Within optB86b-vdW, TlHgF (space group P4mm) is found to have a unit cell volume (Z = 1) of 78.33 Å³. Fe<sub>3</sub>Co<sub>4</sub>Ga (space group P4/mmm) was studied in HISS, where its unit cell volume (Z = 1) equals 95.15 Å³. rock-salt NaBr (space group Fm-3m) was studied in PBEsol, where its unit cell volume equals 209.0 Å³ and its number of formula units Z equals 4. CaSe<sub>2</sub> (space group C2/c) was studied in r2SCAN, where its unit cell volume (12 atoms) equals 311.4 Å³. Within r2SCAN, Bi<sub>3</sub>SbTe<sub>6</sub> (space group P2<sub>1</sub>/m) is found to have a unit cell volume of 741.6 Å³, a number of formula units Z of 2 and a volume per atom of 37.08 Å³. Sr<sub>2</sub>NbO<sub>3</sub>N (space group Imm2) was studied in r²SCAN+rVV10, where its unit cell volume equals 207.5 Å³ and its number of formula units Z equals 2. BaMgBiBr (space group P-3m1) was studied in r²SCAN+rVV10, where its unit cell volume equals 291.8 Å³, its number of formula units Z equals 2 and its volume per atom equals 36.47 Å³. Within MACE-MPA-0 (machine-learned potential), Si-I is found to have a unit cell volume of 163.4 Å³ and a number of atoms in the cell of 8. HgZn2Te3 (space group Cc) was studied in r2SCAN, where its unit cell volume equals 735.6 Å³ and its number of atoms in the cell equals 24. Within PET-MAD-S 1.6 (machine-learned potential), Hf<sub>2</sub>PbSi<sub>3</sub>N<sub>8</sub> (space group C2) is found to have a unit cell volume of 335.3 Å³ and a number of atoms in the cell of 28. Within PBEsol, BaCu<sub>2</sub>O<sub>3</sub> (space group Cmmm) is found to have a unit cell volume (Z = 2) of 175.7 Å³. Within HSE06, Ir<sub>2</sub>FeNi (space group I-4m2) is found to have a unit cell volume of 104.2 Å³, a number of atoms in the cell of 8 and a volume per atom of 13.02 Å³. La<sub>3</sub>Nb<sub>8</sub>O<sub>24</sub> (space group C2/m) was studied in r²SCAN+rVV10, where its unit cell volume (70 atoms) equals 975.8 Å³. Within optB86b-vdW, rutile HfO<sub>2</sub> is found to have a unit cell volume of 75.07 Å³ and a number of formula units Z of 2. ZrTi<sub>2</sub>Mo (space group P4/mmm) was studied in LDA, where its unit cell volume (4 atoms) equals 67.21 Å³ and its volume per atom equals 16.80 Å³. Fe<sub>2</sub>PtPdNi<sub>4</sub> (space group P4/mmm) was studied in SevenNet-0 (machine-learned potential), where its unit cell volume equals 99.17 Å³ and its number of formula units Z equals 1. Within PBEsol, YPdCdGe<sub>2</sub> (space group I-4m2) is found to have a unit cell volume of 189.4 Å³, a number of formula units Z of 2 and a volume per atom of 18.94 Å³. CdAl4As4Se (space group R3m) was studied in PET-OMat-S (machine-learned potential), where its unit cell volume (hexagonal axes, Z = 3) equals 737.5 Å³. NiSi (space group Pmmn) was studied in PBE, where its unit cell volume equals 46.84 Å³ and its number of atoms in the cell equals 4. Mg2H2O3 (space group P-3m1) was studied in PET-OMAD-S+D3(BJ) (machine-learned potential), where its unit cell volume equals 57.09 Å³, its number of atoms in the cell equals 7 and its volume per atom equals 8.155 Å³. Mg<sub>6</sub>MnO<sub>8</sub> (space group Cmcm) was studied in HSE06, where its unit cell volume equals 580.2 Å³, its number of atoms in the cell equals 60 and its volume per atom equals 9.670 Å³. CsAgCu2Cl4 (space group I222) was studied in r²SCAN+rVV10, where its unit cell volume equals 439.0 Å³ and its number of formula units Z equals 2. low-temperature Na<sub>2</sub>Ti<sub>3</sub>Cl<sub>8</sub> was studied in PBE, where its unit cell volume (hexagonal axes, Z = 3) equals 865.8 Å³ and its volume per atom equals 22.20 Å³. Within PBEsol, CuHBr2F (space group Pnma) is found to have a unit cell volume of 385.6 Å³ and a number of atoms in the cell of 20.